{"compound": "tetragonal BiAu3Ca4", "space_group": "I4/mmm, #139", "method": "DFT-r2SCAN", "E_form [eV atom⁻¹]": -0.9}
{"compound": "α-quartz silicon dioxide", "space_group": "P3_221, #154", "system": "C on the Si site paired with the O self-interstitial", "method": "DFT-HSE06", "remark": "the host may rearrange around C_Si–O_i(+2); shallow levels aren't counted", "highest stable charge state q_max [e]": 2}
{"compound": "orthorhombic GaCdY", "space_group": "Cmcm, #63", "method": "DFT-PBEsol", "electronic DOS in a window of about ±0.4 eV centered on the Fermi energy [states/eV per atom]": 0.562}
{"compound": "monoclinic difluorobenzene", "space_group": "P2_1/c, #14", "method": "r2SCAN+rVV10", "shear modulus μ [GPa]": 3.8, "elastic modulus [GPa]": 10.3, "ν": 0.34, "crystallographic density D_x [g/cm3]": 1.60, "K [GPa]": 10.8, "A_U": 1.3}
{"compound": "trigonal Ni2FrTe3", "space_group": "P-3m1, #164", "method": "r2SCAN+rVV10", "E_hull [meV per atom]": 36, "crystallographic density D_x [g/cm3]": 6.44, "formation energy with SOC [eV atom⁻¹]": -0.441}
{"compound": "tetragonal Cu2ZnGeSe4 (001) deposited on cubic SrTiO3 (100)", "method": "r2SCAN+rVV10", "ideal work of separation (W_sep) [J m-2]": 0.918, "shortest nearest-neighbour distance across the interface [Å]": 1.92, "potential step due to the interface dipole [eV]": -0.201}
{"compound": "tetragonal Ga5Zn3La2", "space_group": "P-4m2, #115", "method": "DFT-PBEsol", "cell volume per atom [A^3/atom]": 19}
{"compound": "InOBr on BiOBr", "method": "HSE06 with r2SCAN's spin-orbit shift", "calculated bandgap of BiOBr [eV]": 3.08, "calculated bandgap of InOBr [eV]": 3.65}
{"compound": "Al5NP4", "space_group": "R3m", "method": "PET-OMAD-S+D3(BJ) (machine-learned potential)", "E_form [eV atom⁻¹]": -0.5}
{"compound": "monoclinic TlSbC2O6", "space_group": "C2/c, #15", "method": "r2SCAN+rVV10 shifted to the HSE06 gap", "refractive index extrapolated to infinite wavelength": 1.90, "electronic dielectric constant": 3.60, "index of refraction at 589 nm": 1.94, "birefringence Δn at long wavelengths": 0.161, "birefringence Δn at 589 nm": 0.174, "Abbe number (ν_d)": 29}
{"compound": "tetragonal dysprosium chromate", "space_group": "I4_122, #98", "method": "r2SCAN+U and HSE06", "largest longitudinal piezoelectric stress constant [C/m²]": 0.00, "maximum longitudinal piezoelectric strain coefficient [pC/N]": 0.0, "largest shear piezoelectric modulus d [pC/N]": 2.7, "absolute hydrostatic piezoelectric constant d_h [pC/N]": 0.0, "longitudinal piezoelectric g constant maximised over direction [mV m/N]": 0.0, "max. coupling kt² [%]": 0.0}
{"compound": "orthorhombic Ti4CaN6", "space_group": "Cmcm, #63", "method": "DFT-r2SCAN", "cell volume per atom [A^3/atom]": 11}
{"compound": "amorphous Ge32Sb15Se28Te25", "method": "r2SCAN+rVV10", "remark": "a learned potential made the glass; this method failed its lab check; its conductivities tend to be low", "κ_AF at 100 K [W m-1 K-1]": 0.151, "κ_AF at 150 K [W m-1 K-1]": 0.158, "κ_AF at 200 K [W m-1 K-1]": 0.161, "κ_AF at 250 K [W m-1 K-1]": 0.163, "κ_AF at 400 K [W m-1 K-1]": 0.164, "κ_AF at 500 K [W m-1 K-1]": 0.165}
{"compound": "Fe2Al", "space_group": "I41/amd", "method": "DFT-r2SCAN", "electronic DOS at the Fermi energy [per eV per atom]": 0.47}
{"compound": "triclinic Fe3Al2Si3 (001)/rhombohedral CaGa2As2 (11-20) interface", "method": "r2SCAN+rVV10 with HSE06 band edges", "valence band offset of Fe3Al2Si3 with respect to CaGa2As2 [eV]": -0.78, "conduction band offset of Fe3Al2Si3 with respect to CaGa2As2 [eV]": -0.18}
{"compound": "Li2TiTaIr2Ga2", "space_group": "P-4m2", "method": "DFT-r2SCAN", "intraband plasma frequency [eV]": 3.05, "r.m.s. Fermi speed [×10⁵ m/s]": 2.41, "λ × ρ_0 [×10⁻¹⁶ Ω m²]": 13.8, "lowest plasma frequency ω_p [eV]": 3.00, "highest plasma frequency ω_p in any direction [eV]": 3.07, "ρ_0λ along the best axis [×10⁻¹⁶ Ω m²]": 13.7}